r2SCAN+rVV10 with HSE06 band edges gives the point defect N_S in InGeS3 (P-31m) a transition level above valence band (+1/0) of 0.67 eV, a transition level below conduction band (+1/0) of 1.24 eV, a transition level above valence band (0/-1) of 0.96 eV and a transition level below conduction band (0/-1) of 0.95 eV.
HSE06 predicts that the point defect C_O in a-Ta2O5 (mean over sites) (remark: this method failed its lab check; a learned potential made the glass; often metastable) has a transition level above valence band (+1/0) of 3.34 eV, a transition level below conduction band (+1/0) of 1.55 eV, a transition level above valence band (0/-1) of 3.72 eV, a transition level below conduction band (0/-1) of 1.17 eV, a transition level above valence band (+1/-1) of 3.53 eV and a transition level below conduction band (+1/-1) of 1.36 eV.
r2SCAN+rVV10 with HSE06 band edges gives the point defect Sn_Mg in Mg4SnSe6 (magnesium tin selenide) (Cc) (site 4a at 0.13 0.1 0.79) (remark: further charges may be stable) a transition level above valence band (+2/+1) of 0.77 eV, a transition level below conduction band (+2/+1) of 1.92 eV, a transition level above valence band (+1/0) of 1.05 eV and a transition level below conduction band (+1/0) of 1.63 eV.
HSE06 predicts that the point defect H_i in Os-Ga compound OsGa3 (P42/mnm) has a transition level above valence band (+1/-1) of 0.94 eV and a transition level below conduction band (+1/-1) of 0.21 eV.
r2SCAN with HSE06 band edges gives the point defect Dy_K in K2ZrGe2O7 (C2/c) (remark: further charges may be stable; 4f levels left out) a transition level above valence band (+2/0) of 3.85 eV and a transition level below conduction band (+2/0) of 2.09 eV.
r2SCAN with HSE06 band edges gives the point defect C_P in RuAsP (Pmn21) (remark: further charges may be stable) a transition level above valence band (+1/-1) of 0.66 eV and a transition level below conduction band (+1/-1) of 0.34 eV.
HSE06 predicts that the point defect C_O in kieserite (MgSO4·H2O) (site 8f at 0.03 0.3 0.1) has a transition level above valence band (+2/+1) of 1.82 eV, a transition level below conduction band (+2/+1) of 5.85 eV, a transition level above valence band (+1/0) of 2.83 eV, a transition level below conduction band (+1/0) of 4.84 eV, a transition level above valence band (0/-1) of 3.85 eV and a transition level below conduction band (0/-1) of 3.82 eV.
r2SCAN with HSE06 band edges gives the point defect Ni_i in AlN (aluminum nitride) a transition level above valence band (+2/+1) of 2.05 eV, a transition level below conduction band (+2/+1) of 3.55 eV, a transition level above valence band (+1/0) of 2.72 eV, a transition level below conduction band (+1/0) of 2.88 eV, a transition level above valence band (0/-1) of 5.58 eV and a transition level below conduction band (0/-1) of 0.02 eV.
HSE06 predicts that the Ga_Si-N_O complex in α-quartz SiO2 (remark: the host may rearrange around Ga_Si–N_O(+3); Ga_Si–N_O(+3) may not be converged) has a transition level above valence band (+3/+1) of 0.97 eV and a transition level below conduction band (+3/+1) of 6.82 eV.
r2SCAN with HSE06 band edges gives the point defect Al_Zr in Pb3ZrTi2O9 (lead zirconium titanium oxide) (Pmm2) (remark: further charges may be stable) a transition level above valence band (0/-1) of 0.45 eV and a transition level below conduction band (0/-1) of 2.93 eV.
r2SCAN with HSE06 band edges gives N on O's site in SrGa2Ge2O8 (P21/c) (site 4e at 0.26 0.63 0.0) (remark: further charges may be stable) a transition level above valence band (0/-1) of 3.00 eV and a transition level below conduction band (0/-1) of 2.14 eV.
DD-RSH-CAM predicts that the point defect Sb_S in zinc-blende ZnS (F-43m) has a transition level above valence band (0/-1) of 1.86 eV and a transition level below conduction band (0/-1) of 2.23 eV.